Simulation summary

HSE06+SOC gives LuHCl in R3̄m, No. 166 a Seebeck coefficient S_a of the undoped material at room temperature of -20 uV/K, a Seebeck coefficient S_a of the undoped material at 600 K of -28 uV/K, a Seebeck coefficient S_a of the undoped material at 900 K of -31 uV/K, an intrinsic c-axis thermopower at room temperature of -43 uV/K, an intrinsic c-axis thermopower at 600 K of -81 uV/K and an intrinsic c-axis thermopower at 900 K of -104 uV/K.